crystal	space group	method	interband imaginary permittivity ε″ at 3 eV	interband imaginary permittivity ε″ at 5 eV
Ba2Pt6ZnSi	R-3m	DFT-r2SCAN	13	5.6